Simulation summary

At the DFT (r2SCAN) level, Pd4Zn3 in R-3 shows a theoretical band gap of 0.0 eV.
At the hybrid DFT (HSE06) level, Cs2CdSnTeSe3 in Cm (at the lattice parameters of Cs2ZnSnTeSe3) shows a theoretical smallest direct gap of 2.672 eV and a hole mass (harmonic mean over directions) of 0.631 m_e.
According to DFT (r2SCAN), the (110) surface of Ta3NbC4 in Cmmm (ending in half a plane of TaNb over 2 C) has a work function of 3.6 eV.
According to r²SCAN+U, Li3MnV(P2O7)2 in P1 has a mean Bader basin volume (Li) of 3.4 Å³, a mean Bader basin volume (Mn) of 10.1 Å³, a mean Bader basin volume (V) of 8.0 Å³, a mean Bader basin volume (P) of 2.8 Å³ and a mean Bader basin volume (O) of 16.3 Å³.
At the DFT (r2SCAN) level, La3Y2TaN6 in C2/m shows a states at the Fermi level per eV per atom of its element (La 5d) of 0.46, a states at the Fermi level per eV per atom of its element (La 4f) of 0.073, a states at the Fermi level per eV per atom of its element (Y 4d) of 0.23, a states at the Fermi level per eV per atom of its element (Ta 5d) of 0.19 and a states at the Fermi level per eV per atom of its element (N 2p) of 0.073.
According to r²SCAN+rVV10, ZB InP has a specific heat at 300 K of 0.310 J/(g K).
At the DFT (r2SCAN) level, LaAg3Au in P2_1/m shows an electrons per atom (filled shells, La 5d) of 2.3, a band centre from the Fermi level (filled shells, La 5d) of -2.52 eV, an electrons per atom (filled shells, La 4f) of 0.2, a band centre from the Fermi level (filled shells, La 4f) of -2.45 eV, an electrons per atom (filled shells, Ag 4d) of 9.8 and a band centre from the Fermi level (filled shells, Ag 4d) of -4.82 eV.
According to DFT (r2SCAN), BaLaCoO4 in Cm has a Curie Weiss temperature of 607 K.
At the DFT (PBEsol) level, CsRbCa2Bi2 in P4mm shows a volume of 43 Å³/atom.
According to hybrid DFT (HSE06), C18H8O2S2 in P21/c has a theoretical least direct gap of 2.15 eV and a theoretical band gap with spin-orbit coupling of 1.83 eV.
According to DFT (r2SCAN), YAg2Zn2 in C2/m has a quadrupole coupling size (Zn) of 7.89 MHz and a highest NQR line (Zn) of 2.37 MHz.
At the r²SCAN+rVV10 level, NaNbTe2 in P6_3/mmc shows an energy above hull of 4 meV/atom, a cohesive energy of 3.99 eV/atom, a density of 6.15 g/cm³ and a formation energy with spin-orbit coupling of -0.758 eV/atom.
At the DFT (PBEsol) level, CaSc2ZrO6 in R3 (+3.6% shear, axes [11-20] and [0001]) (remark: without LO-TO splitting) shows a highest zone-center phonon of 652 cm-1.
According to DFT (PBEsol), RaAg2SiTe4 in I222 has a volume of 32 Å³/atom.
According to DFT (r2SCAN), Mg2HgS3 in Cc has a volume of 24 Å³/atom.
At the r²SCAN+U level, Ce2Br5 in P21/m shows a bulk modulus of 21 GPa.